First-principles data

formula  symmetry  system  theory  result
SrBi2Ta2O9  I4/mmm  Bi and Sr on each other's sites, charge: 0  r2SCAN meta-GGA  E_f (close antisite pair) 0.28 eV
SnGa2MgN4  No. 121  (001) surface, outermost layer a half layer of Ga, subsurface 2 N, from the bulk band edges  r2SCAN meta-GGA  surface EA 3.51 eV
orthorhombic perovskite RuGdO3  -  -  r2SCAN meta-GGA  average Bader charge of Gd 2.14 e; average Bader charge of Ru 1.46 e; average Bader charge of O -1.20 e
Zn2CaCs3F9  No. 164  -  r2SCAN meta-GGA  computed smallest valence-to-conduction band separation at the same k-point 5.82 eV